First-principles data

Ba2La2ZnW2O12 (R-3), Ta substituting for W, 1 in 4; r²SCAN+rVV10; substitutional energy: 0.01 eV